DFT results

Within DFT (r2SCAN), ScPd2Ga2 (Pmmn) is found to have a formation energy from the elements of -0.7 eV/atom.

Within DFT (r2SCAN), VNiPd (Imm2) is found to have a V_zz at the V nucleus of -1.25 ×10²¹ V/m², a η_Q(V) of 0.50, a magnitude of C_Q(V) of 1.58 MHz, a highest ν_NQR(V) of 0.329 MHz, a V_zz at the Ni nucleus of 2.87 ×10²¹ V/m² and a η_Q(Ni) of 0.51.

CsNiPaS3 (P2_1/m) was studied in hybrid DFT (HSE06), where its calculated smallest valence-to-conduction band separation at the same k-point equals 1.12 eV.

AgMgSn2Se4 (P2/m) was studied in DFT (r2SCAN), where its bulk resistivity times mean free path along the axis where the product is largest equals 46.9 ×10⁻¹⁶ Ω m².

1L-GaS on a Pd(111) electrode was studied in r²SCAN+rVV10 with HSE06 band edges (remark: this method failed a lab check: a barrier's change between two contacts, against spectra), where its Φ_Bn equals 1.15 eV and its Φ_Bp equals 2.13 eV.

Within DFT (r2SCAN), LaBO3 (R-3c) is found to have a formation energy from the elements of -3.3 eV/atom.

Within DFT (PBEsol), Sc2Ag2Cu2InGa (P-4m2) is found to have a cell volume per atom of 16 Å³/atom.

YSc5P6 (C2/m) was studied in DFT (r2SCAN), where its ε_1 at 633 nm equals 8.1 and its ε″(633 nm) equals 13.

Within HSE06 + spin-orbit coupling, Sr4SbNTe (Cmcm) is found to have a S (undoped, τ ∝ 1/DOS, 600 K) of -597 uV/K and a S (undoped, τ ∝ 1/DOS, 900 K) of -469 uV/K.

Within DFT (r2SCAN), CsAsF6 (R-3) is found to have a phonon cutoff frequency of 722 cm^-1, a highest longitudinal-optic mode frequency at the Brillouin zone centre of 722 cm^-1, an average phonon frequency ⟨ω⟩ of 305 cm^-1, a Debye temperature θ_D from the average phonon frequency of 586 K, a maximum phonon gap width Δω_max of 146 cm^-1 and a zero-point energy (ZPE) of 56.8 meV per atom.

Ca2GaMoO6 (P2_1/c) was studied in r²SCAN+U, where its elastic shear modulus equals 86.6 GPa, its Young's modulus E equals 224 GPa, its Poisson coefficient equals 0.29, its density equals 5.01 g/cc, its bulk modulus under hydrostatic loading equals 179 GPa and its A^U equals 0.12.

Within hybrid DFT (HSE06), the (110) surface of HfSeTe (F-43m) (11.0 Å film) is found to have a surface IP of 5.6 eV.